Simulation summary

r2SCAN+U gives Mn2Ba2O5 (space group No. 63) a density ρ of 5.83 g cm⁻³ and an energy relative to the most stable decomposition products of 19 meV atom⁻¹.

MACE-MPA-0 (machine-learned potential) predicts that Al3Pt2 (space group No. 164) (-1.5% biaxial strain in the (0001) plane) has an average volume per atom of 15.9 Å³ per atom.